With r²SCAN, we obtain for MgV2O6 [C2/m, No. 12] a stiffness coefficient c46 of 3.5 GPa.